Calculated properties

Crystal  Space group  Theory  Result
Ag2CuPO4  P1  r²SCAN  atomic volume 12.7 A^3/atom
K3AmSb2O6  P-3m1, trigonal  r²SCAN  total magnetic moment per atom 0.50 Bohr magnetons per atom